Simulation summary

Crystal; Symmetry; Functional; Remark; Minimum vertical separation between the two lowest conduction bands near the CBM (HSE06) [eV]
N2SrTh; R-3m; hybrid DFT (HSE06); or more; 3